DFT results

We ran SevenNet-l3i5 (machine-learned potential) on orthorhombic CaSrRbCsAs2 (space group Pmm2) and found that its energy of mixing from Rb2SrCaAs2 and Cs2SrCaAs2 in the P-4m2 structure is 2.189 meV/atom.